At the Boltzmann equation in the hybrid HSE06 level, monoclinic Sc2GeTe4 (C2/m, monoclinic) shows a coherence (tunnelling) conductivity normalised to total κ_L at 300 K (HSE06 + BTE) of 21.82 %, an anisotropy factor κ_lat(max)/κ_lat(min) at T = 300 K from the BTE with the HSE06 hybrid functional of 1.34, a lowest principal lattice thermal conductivity κ_lat at T = 300 K with the HSE06 hybrid functional of 0.78 W/(m K), a mode-averaged relative phonon linewidth ⟨Γ/ω⟩ (HSE06 + BTE, 300 K) of 6.59 % and an average lattice thermal conductivity at 300 K from the Boltzmann transport equation (HSE06) of 0.89 W/(m K).
At the DFT-r2SCAN level, InGaP2 (Cmmm) (at 1.5 GPa) shows a lattice parameter a of 9.516 angstrom, a cell parameter along the b axis of 9.989 angstrom, a length of lattice vector c of 3.986 angstrom, a mass density of 4.321 g/cc, an average nearest-neighbor distance of 2.397 angstrom and a smallest first-neighbour distance of indium of 2.493 angstrom.
According to HSE06+SOC, GaN/In0.1875Al0.25Ga0.5625N on GaN(10−10) (remark: this method failed a lab check: barrier for holes) has a ΔE_v (GaN relative to In0.1875Al0.25Ga0.5625N) of 0.0589 eV.
According to r2SCAN+rVV10, monoclinic rubidium scandium chromium selenide Rb3ScCr2Se6 (C2/m, monoclinic) has an average QTAIM charge of Rb of 0.77 e, an average QTAIM charge of Sc of 1.82 e, an average QTAIM charge of Cr of 1.30 e and an average QTAIM charge of Se of -1.12 e.
At the DFT-r2SCAN level, rhombohedral barium strontium neptunium nitride BaSr2Np3N8 (R3m, rhombohedral) shows an energy above the convex hull of 22 meV atom⁻¹, a cohesion energy of 5.31 eV atom⁻¹, a mass density of 7.51 g/cc and a heat of formation with spin-orbit effects included of -1.289 eV atom⁻¹.
According to DFT-r2SCAN, hexagonal sodium zinc phosphide NaZnP (P-6m2, hexagonal) (remark: doubtful) has a CBM effective mass of 0.41 mₑ.
According to DFT-r2SCAN, amorphous Si0.93Sr0.07O1.93 (remark: a learned potential made the glass) has an E_form of -2.941 eV atom⁻¹.
According to r2SCAN+SOC, holes in trigonal Mo2TiSe4S2 (P3m1, trigonal) (remark: The undoped crystal's own electrons and holes change the coefficient by 10 μV/K or more up to 10²⁰ per cm³ at 300 K, up to 10²⁰ at 600 K and up to 10²¹ at 900 K, and the second set's often at heavier doping and lower temperature too. Those values, of which some even have their sign reversed, hang on the overlap, and on giving electrons and holes the same relaxation time. r2SCAN can close a real gap. HSE06 gives these bands a gap of 0.05 eV) has a Seebeck coefficient (1e+18 cm⁻³ doping, 900 K) of 42 uV/K, a Seebeck coefficient (1e+19 cm⁻³ doping, 900 K) of 43 uV/K, a Seebeck coefficient (1e+20 cm⁻³ doping, 900 K) of 51 uV/K and a Seebeck coefficient (1e+21 cm⁻³ doping, 900 K) of 94 uV/K.
According to r2SCAN with HSE06 band edges, crystalline Ti3WN4/a-Al2O3, with 2 O/nm² at the interface (remark: a learned potential made the glass; doubtful) has a p-type SBH of 4.343 eV.
According to DFT-r2SCAN, monoclinic Sr-Mg-Pd compound Sr3Mg7Pd4 (C2/m, monoclinic) has a hyperbolic window width of 0.00 eV and an average interband ε₂ between 800 and 2500 nm of 40.
According to r2SCAN+D3(BJ), trigonal potassium yttrium selenide KYSe2 (P-3m1, trigonal) has a cell volume per atom of 28.9 Å³/atom.
According to DFT-r2SCAN, BaSrAu4 (P6/mmm) has a Drude plasma frequency of 4.46 eV, a Fermi velocity v_F (rms) of 8.55 ×10⁵ m/s, a ρ·λ of 21.9 ×10⁻¹⁶ Ω m², a min. plasma freq. of 3.20 eV, an ω_p,max of 4.97 eV and a resistivity × MFP along the best axis of 17.8 ×10⁻¹⁶ Ω m².